r2SCAN predicts that intermetallic Ca4Au3Ga [Pmm2] (remark: metallic, and in good metals electrons carry most of the heat) has a bulk over shear modulus of 2.67, a longitudinal sound speed of 3.27 km/s, a transverse sound speed of 1.64 km/s, a mean sound speed of 1.84 km/s, a Debye temperature of 186 K and a minimum lattice thermal conductivity of 0.42 W/(m K).
PBEsol + spin-orbit coupling predicts that TlHf2C MAX phase has a phonon energy below which half of the resistivity at 77 K lies of 12 meV.
r2SCAN predicts that intermetallic Pd2Pt6Cu [P-6m2] has a states at the Fermi level of 1.12 per eV per atom.
r2SCAN predicts that ThLiAsO [P4/nmm] has an electrons per atom (filled shells, As 4p) of 4.2, a band centre from the valence band top (filled shells, As 4p) of -1.80 eV, an electrons per atom (filled shells, O 2p) of 4.6 and a band centre from the valence band top (filled shells, O 2p) of -5.17 eV.